[r²SCAN] YMgIn2 (space group P4/mmm): distance to the convex hull = 0.0 meV/atom, cohesive energy = 3.17 eV atom⁻¹, N(EF) = 0.29 per eV per atom, bare Sommerfeld coefficient = 2.76 mJ/(mol K²), mass per unit volume = 5.94 g/cc
[r²SCAN] Ni7GaAs2 (space group I4/mmm): distance to the convex hull = 23 meV/atom, cohesive energy = 4.37 eV atom⁻¹, N(EF) = 0.35 per eV per atom, bare Sommerfeld coefficient = 8.2 mJ/(mol K²), mass per unit volume = 8.50 g/cc